Within r2SCAN meta-GGA, In5Bi (10-11) (R32, rhombohedral) (terminated by In over In and In and, on the other side, terminated by In over In and Bi) is found to have a mean surface excess energy per unit area of 0.36 J/m² and a mean direction-averaged surface stress (tensile positive) of 0.2 N/m. Ba4Ir3TaO12 (10-11) (R-3m, rhombohedral) (terminated by BaO over 2 O and Ta and, on the other side, terminated by BaO over 2 O) was studied in r2SCAN meta-GGA, where its mean surface excess energy per unit area equals 1.47 J/m² and its mean direction-averaged surface stress (tensile positive) equals -0.3 N/m. Within r2SCAN meta-GGA, Gd3Y13O24 (110) (C2, monoclinic) (terminated by Y over GdY2O6 and, on the other side, terminated by O over YO) is found to have a mean surface excess energy per unit area of 1.33 J/m², an offset of occupied surface levels above the VB edge of 0.36 eV, a surface LUMO depth below the bulk conduction band minimum of 0.70 eV and a mean direction-averaged surface stress (tensile positive) of 0.3 N/m. Within r2SCAN meta-GGA, CuGePSe (10-11) (R3m, rhombohedral) (terminated by half a layer of Ge over P and, on the other side, terminated by half a layer of Ge over Se) is found to have a mean surface excess energy per unit area of 0.67 J/m² and a mean direction-averaged surface stress (tensile positive) of 0.8 N/m. ScZrNi4Al2 (10-10) (P-6m2, hexagonal) (terminated by ScNi2 over ZrNi2 and, on the other side, terminated by 2 Al over ZrNi2) was studied in r2SCAN meta-GGA, where its mean surface excess energy per unit area equals 2.11 J/m² and its mean direction-averaged surface stress (tensile positive) equals 1.5 N/m. The (01-18) surface of CuPt-ordered InGaAs2 (R3m) (ending in As over InGaAs and, on the other side, ending in InGaAs over As) was studied in r2SCAN+rVV10, where its mean surface excess energy per unit area equals 0.72 J/m² and its mean direction-averaged surface stress (tensile positive) equals 0.7 N/m. Within r2SCAN meta-GGA, the (101) surface of Ba3Gd2O7 (I4/mmm) (ending in Ba over O and, on the other side, ending in O over Ba) is found to have a mean surface excess energy per unit area of 0.78 J/m² and a mean direction-averaged surface stress (tensile positive) of -0.4 N/m. The (211) surface of LaRu4Sb12 (Im-3) (ending in Sb over LaRu (out of LaRu2) and Sb and, on the other side, ending in Ru (out of LaRu2) over Sb) was studied in r2SCAN meta-GGA, where its mean surface excess energy per unit area equals 1.16 J/m² and its mean direction-averaged surface stress (tensile positive) equals 0.3 N/m. BaSm2CoO5 (013) (Immm, orthorhombic) (terminated by CoO over O and, on the other side, terminated by O over O and Sm) was studied in r2SCAN+U, where its mean surface excess energy per unit area equals 0.97 J/m² and its mean direction-averaged surface stress (tensile positive) equals 2.3 N/m. Within r2SCAN+rVV10, Mg3Se2S (13-3) (Cc, monoclinic) (terminated by Mg3Se2S over Mg3Se2S) is found to have a mean surface excess energy per unit area of 0.68 J/m², an offset of occupied surface levels above the VB edge of 0.11 eV and a mean direction-averaged surface stress (tensile positive) of 0.1 N/m. LaMnSi2 (010) (Cmcm, orthorhombic) (terminated by half a layer of La over Si) was studied in r2SCAN meta-GGA, where its mean surface excess energy per unit area equals 1.28 J/m² and its mean direction-averaged surface stress (tensile positive) equals 0.8 N/m. Within r2SCAN meta-GGA, the (011) surface of Zn2NiO4 (Imma) (ending in 2 O (out of 3 O) over Zn and, on the other side, ending in O (out of 3 O) over O, Zn2Ni, O, 3 O and Zn) is found to have a mean surface excess energy per unit area of 1.58 J/m² and a mean direction-averaged surface stress (tensile positive) of 1.8 N/m.